## stannite CuZn2GaSe4 (I-42m)
HISS results
theoretical Eg (HISS): 2.27 eV
theoretical HISS minimum direct gap minus fundamental gap: 0.00 eV